{"compound": "V2Ru3As2", "space_group": "R3m, no. 160", "method": "DFT (r2SCAN)", "energy above the ground-state hull [meV per atom]": 93, "atomisation energy per atom [eV/atom]": 5.17, "DOS at the Fermi level [per eV per atom]": 0.35, "bare linear specific-heat coefficient γ_b [mJ/(mol K²)]": 5.74, "D_calc [g/cm3]": 9.03}
{"compound": "EuIn2", "space_group": "P63/mmc, no. 194", "method": "DFT (r2SCAN)", "energy above the ground-state hull [meV per atom]": 0.0, "atomisation energy per atom [eV/atom]": 2.97, "DOS at the Fermi level [per eV per atom]": 0.16, "bare linear specific-heat coefficient γ_b [mJ/(mol K²)]": 1.11, "D_calc [g/cm3]": 7.50}
{"compound": "BaIrGeBi", "space_group": "P4/nmm", "method": "r2SCAN+rVV10", "energy above the ground-state hull [meV per atom]": 92, "atomisation energy per atom [eV/atom]": 4.75, "DOS at the Fermi level [per eV per atom]": 0.30, "bare linear specific-heat coefficient γ_b [mJ/(mol K²)]": 2.84, "D_calc [g/cm3]": 9.27, "formation energy E_f calculated with spin–orbit coupling (SOC) [eV/atom]": -0.631}
{"compound": "V4Rh5Zn", "space_group": "P4/mmm, no. 123", "method": "DFT (r2SCAN)", "energy above the ground-state hull [meV per atom]": 36, "atomisation energy per atom [eV/atom]": 5.17, "DOS at the Fermi level [per eV per atom]": 0.70, "bare linear specific-heat coefficient γ_b [mJ/(mol K²)]": 16.4, "D_calc [g/cm3]": 9.60}